DFT results

At the DFT (r2SCAN) level, Ca₃MoN₄ in Pnma, no. 62 shows a conduction-band effective mass of 0.89 m₀. According to AK13, SrCd2As2O8 in R-3 has a conduction-band effective mass of 0.38 m₀. According to r²SCAN+U, ZnMoF₅ in C2/c, no. 15 has a conduction-band effective mass of 0.64 m₀. At the DFT (r2SCAN) level, Rb2LiSbF6 in Fm-3m shows a conduction-band effective mass of 2.10 m₀. At the r²SCAN+rVV10 level, SbCl3F2 in I-4 shows a conduction-band effective mass of 0.76 m₀. According to DFT (r2SCAN), SnSi5 in C222 has a conduction-band effective mass of 0.30 m₀. At the r²SCAN+rVV10 level, C₁₄H₂₂N₈O₁₂ in P1̄, no. 2 shows a conduction-band effective mass of 11.00 m₀. According to r²SCAN+D3(BJ), C₁₆H₂Br₂F₁₀N₄ in P1̄, no. 2 (under an applied pressure of 4 GPa) (remark: doubtful) has a conduction-band effective mass of 3.69 m₀. According to r²SCAN+rVV10, NaNbCl6 in P21/c has a conduction-band effective mass of 7.90 m₀. According to MS2, SrAl₂S₄ in I422, no. 97 has a conduction-band effective mass of 0.59 m₀. According to DFT (r2SCAN), Cu₃TaTe₂S₂ in Cmm2, no. 35 has a conduction-band effective mass of 1.00 m₀. According to HSE06+D3, C4H6O2 in Fdd2 (at 8 GPa) has a conduction-band effective mass of 1.36 m₀. At the r²SCAN+rVV10 level, Cs₂CN₂ in Immm, no. 71 shows a conduction-band effective mass of 0.60 m₀. According to DFT (r2SCAN), RbLiBeH₄ in P2₁/m, no. 11 has a conduction-band effective mass of 1.20 m₀. According to DFT (r2SCAN), MgRhF₆ in R3̄, no. 148 has a conduction-band effective mass of 7.80 m₀. According to DFT (r2SCAN), RbSeO3F in Pnma has a conduction-band effective mass of 0.74 m₀. At the DFT (r2SCAN) level, K2TlRh3F12 in R-3m shows a conduction-band effective mass of 6.20 m₀. At the DFT (PBEsol) level, B₆N₂P₂SbAs in P1, no. 1 shows a conduction-band effective mass of 0.44 m₀. According to hybrid DFT (HSE06), GdZnAsO in R-3m (remark: doubtful) has a conduction-band effective mass of 0.65 m₀. According to r²SCAN+U, TbCrO4 in I4122 has a conduction-band effective mass of 4.10 m₀. According to DFT (r2SCAN), NaO₂Cl in Cmcm, no. 63 has a conduction-band effective mass of 1.02 m₀. At the r²SCAN+rVV10 level, CrSbS₄ in C2/m, no. 12 shows a conduction-band effective mass of 1.50 m₀. At the DFT (r2SCAN) level, CdZrF₆ in Fm3̄m, no. 225 shows a conduction-band effective mass of 0.72 m₀. According to r²SCAN+rVV10, ordered Mg₀.₂Hg₀.₈S in P3m1, no. 156 has a conduction-band effective mass of 0.07 m₀. At the DFT (r2SCAN) level, BaTeO₃ in P2₁/m, no. 11 shows a conduction-band effective mass of 2.20 m₀. At the GLLB-SC level, chalcopyrite CuGaTe₂ (uniaxial strain ∥ [110]: +1%) shows a conduction-band effective mass of 0.07 m₀. According to DFT (r2SCAN), Cd2Mg2SeTe3 in Pmm2 has a conduction-band effective mass of 0.16 m₀. According to DFT (r2SCAN), AgInS₂ in R3̄m, no. 166 has a conduction-band effective mass of 0.20 m₀. At the r²SCAN+rVV10 level, CsYTeSe in R3m shows a conduction-band effective mass of 0.54 m₀. According to r²SCAN+SOC, Cd5ZnSe2Te4 in P3m1 has a conduction-band effective mass of 0.09 m₀. At the DFT (r2SCAN) level, KNpTiO₅ in C2/c, no. 15 shows a conduction-band effective mass of 3.80 m₀. At the DFT (r2SCAN) level, PbTa₂O₆ in P3̄1m, no. 162 shows a conduction-band effective mass of 0.95 m₀.